compound & space group & functional & static dielectric constant \\
\hline
Dy2Se3 & Pnma & DFT-r2SCAN & 18.2 \\